## tetragonal Ga4Zn3PdSr2 [P-4m2]
r2SCAN results
volume of the unit cell (10 atoms): 201.7 Å³
volume per atom: 20.17 Å³

## Ta8Nb3 [C2/m]
SevenNet-l3i5 (machine-learned potential) results
volume of the unit cell: 402.9 Å³
number of formula units Z: 2

## rhombohedral Al3In2As2Sb3 [R3m]
HSEsol results
volume of the unit cell (hexagonal axes): 846.6 Å³
number of atoms in the cell: 30

## hexagonal ReAsF [P-6m2]
optB86b-vdW results
volume of the unit cell (Z = 2): 89.08 Å³

## CaGdO(BO3) [Pnma]
r2SCAN results
volume of the unit cell: 370.2 Å³
number of atoms in the cell: 28

## monoclinic Fe2NaKO4 [P2_1]
PBE results
volume of the unit cell (16 atoms): 240.0 Å³

## naquite (iron monosilicide)
HSE06 results
volume of the unit cell: 84.18 Å³
number of formula units Z: 4

## rhombohedral Al5In2As7 [R3m]
GAM results
volume of the unit cell (hexagonal axes, 42 atoms): 1085 Å³

## ZnWO4 [C2]
r2SCAN results
volume of the unit cell (48 atoms): 552.4 Å³

## α-yttrium disilicate
r²SCAN+rVV10 results
volume of the unit cell: 520.5 Å³
number of formula units Z: 4

## VPd2Au [P4/mmm]
HISS results
volume of the unit cell (4 atoms): 60.05 Å³
volume per atom: 15.01 Å³

## rhombohedral SnGe3 [R3m]
GFN1-xTB (tight binding) results
volume of the unit cell (hexagonal axes): 314.3 Å³
number of formula units Z: 3

## cubic iridium triarsenide (IrAs3) [Im-3]
PBE0 results
volume of the unit cell (32 atoms): 608.6 Å³
volume per atom: 19.02 Å³

## PtNi3 [Pmmm]
PBEsol results
volume of the unit cell (4 atoms): 46.70 Å³

## rhombohedral NbHf2HS6 [R3m]
r²SCAN+rVV10 results
volume of the unit cell (hexagonal axes, Z = 3): 578.1 Å³

## Ba9Dy4Ga2O18 [P-3c1]
HSE06 results
volume of the unit cell (66 atoms): 1096 Å³
volume per atom: 16.61 Å³

## orthorhombic Mg2BaO3 [Immm]
rigid-ion Morse (force field) results
volume of the unit cell (Z = 2): 160.0 Å³
volume per atom: 13.33 Å³

## monoclinic yttrium tantalate (YTaO4) [P2_1]
PBEsol results
volume of the unit cell: 140.7 Å³
number of atoms in the cell: 12
volume per atom: 11.73 Å³

## hexagonal AuLa [P6_3/mmc]
BEEF-vdW results
volume of the unit cell: 126.0 Å³
number of formula units Z: 2

## trigonal silver indium sulfide (AgInS2) [P3m1]
PBEsol results
volume of the unit cell: 96.47 Å³
number of formula units Z: 1

## monoclinic CaSrBa2S4 [P2/m]
r2SCAN results
volume of the unit cell: 232.9 Å³
number of formula units Z: 1

## hexagonal GaTi4C2As [P-6m2]
r2SCAN results
volume of the unit cell: 107.8 Å³
number of atoms in the cell: 8

## monoclinic Ga2ScY3Se6 [Cm]
HISS results
volume of the unit cell: 584.3 Å³
number of atoms in the cell: 24

## Nb [Fm-3m]
PBEsol results
volume of the unit cell (4 atoms): 73.32 Å³